[r²SCAN+rVV10] PdSn6Bi2 in P-62m: DOS at the Fermi level = 0.41 per eV per atom